Computed values

compound, symmetry, system, method, result
O3-sodium cobalt oxide, "R-3m, rhombohedral", +1.6% strain applied along the [1-100] axis, PBEsol, elastic strain energy 2.039 meV per atom; tension-positive uniaxial stress 4.491 GPa
InPS2Te2, "C2, monoclinic", -3% biaxial (001) strain at constant perpendicular cell length, GW (G₀W₀@PBE), calculated energy band gap 0.58 eV